DFT results

formula, space group, system, method, remark, result
HfRh8, "I4/mmm, #139", -, r²SCAN, -, resistivity times mean free path along worst axis 9.95 ×10⁻¹⁶ Ω m²
Si0.6Zr0.4O1.71N0.19/4H-SiC interface, -, -, r2SCAN with hybrid band edges, a learned potential made the glass, hole barrier 2.049 eV
ScSrTe4Y, "P2/m, #10", -, WC, doubtful: it includes the strain energy of another functional's geometry, energy of mixing from SrY2Te4 and SrSc2Te4 in the P2/m structure 6.666 meV/atom
Al3FeO8Zn2, "R-3m, #166", -, r2SCAN+U, -, mean spins with what they induce (Fe) 5 μB
AgSbSn, "F-43m, #216", +0.75% strain applied along the [001] axis, PET-OMat-S+D3(BJ) (machine-learned potential), without LO-TO splitting, highest zone-center phonon 116 cm-1
Co2MnPt, "Fm-3m, #225", -, r²SCAN, -, bulk modulus 183 GPa
Zr4Co7Ga6, Im-3m, -, r²SCAN, -, magnetic moment 0.00 μB/atom
La2ScZn, "P4mm, #99", "(110) facet, 10.0 Å thick film", N12-SX, -, work function 2.75 eV
BiI5Sr4, "C2/m, #12", C_Bi center, DD-RSH-CAM, further charges may be stable, transition level above valence band (0/-1) 1.14 eV; transition level below conduction band (0/-1) 1.56 eV
GeN2OSi, "Cm, #8", -, r²SCAN, -, shear modulus 82.9 GPa; Young's modulus 202 GPa; Poisson ratio 0.22; density 3.78 g/cm³; hydrostatic bulk modulus 118 GPa; universal anisotropy index 0.72
Ge4SeS3, P-1, N on Se's site, HSE, further charges may be stable, zero phonon line (electron capture at charge 0) 1.43 eV; relaxation energy (electron capture at charge 0) 0.32 eV; mean phonon energy (electron capture at charge 0) 44 meV; lower bound on the Huang Rhys factor (electron capture at charge 0) 7.3; classical barrier to nonradiative capture (electron capture at charge 0) 0.96 eV; emission peak if radiative (electron capture at charge 0) 1.11 eV
Fe2P-type Pt2Ge, P-62m, -, rVV10, -, formation energy -0.28 eV/atom
C28H26Mn2N4O10, P-1, -, r2SCAN+rVV10, -, bulk over shear modulus 3.00; longitudinal sound speed 4.24 km/s; transverse sound speed 2.03 km/s; mean sound speed 2.29 km/s; Debye temperature 323 K; minimum lattice thermal conductivity 1.0 W/(m K)
defect chalcopyrite ZnGa2Te4, I-4, Te on Zn's site, DD-RSH-CAM, -, transition level above valence band (-1/-2) 1.59 eV; transition level below conduction band (-1/-2) 0.37 eV
HfTaZn4, "F-43m, #216", -, r²SCAN, -, nearest neighbours (Zn–Zn) 2.52 Å; nearest neighbours (Hf–Zn) 2.97 Å; nearest neighbours (Ta–Zn) 2.97 Å
BiGaMg14, "P-6m2, #187", -, "Meep, on r2SCAN", -, wire-grid extinction ratio at 193 nm -2.0 dB; wire-grid transmittance at 193 nm 30 %
AuCuLaPd, "Pmmm, #47", -, r²SCAN, -, "density of states within about 0.2 eV of the Fermi level 0.548 states/eV per atom; mean Fermi velocity 4.714 10⁵ m/s; Drude plasma energy (mean over directions) 4.934 eV; resistivity times mean free path, ρλ (mean over directions) 13.97 10⁻¹⁶ Ω m²"
cubic CdO2, "Pa-3, #205", free carriers (electrons), HSE06 + SOC, -, highest power factor over relaxation time (300 K) 19 ×10¹⁰ W/(m K² s); highest power factor over relaxation time (600 K) 36 ×10¹⁰ W/(m K² s); highest power factor over relaxation time (900 K) 54 ×10¹⁰ W/(m K² s)
Al2Ru3Sc2, "C2/m, #12", -, r²SCAN, -, plasma frequency 2.10 eV; rms Fermi velocity 3.50 ×10⁵ m/s; resistivity times mean free path 41.2 ×10⁻¹⁶ Ω m²; lowest plasma frequency 1.72 eV; highest plasma frequency 2.33 eV; resistivity times mean free path along best axis 34.3 ×10⁻¹⁶ Ω m²
AgNiF6, P21/c, at 300 K, r2SCAN+U, -, lattice thermal conductivity 7.1 W/(m K); isotopically pure lattice thermal conductivity 7.2 W/(m K); lattice thermal conductivity in 100 nm grains 5.4 W/(m K); lattice thermal diffusivity 2.5 mm²/s; isochoric heat capacity 2.82 MJ/(m³ K); heat capacity weighted anharmonic linewidth percent of frequency 2.7
Mo2N, "I4_1/amd, #141", -, GGA-PBEsol, -, spin moment of Mo 0.00 μB
Ge3La4Pd, "Pmm2, #25", -, r²SCAN, -, magnetisation 0.043 T; spin polarisation at Fermi level 7 %
half-Heusler AuMnSn, -, "(100) facet, top layer half a layer of Au, then MnSn", r²SCAN, -, outer atoms move out from slab middle (Au) -0.53 Å
Ga3NAs2, I-4m2, +1.5% biaxial strain in the (001) plane, r2SCAN0, -, theoretical band gap 1.19 eV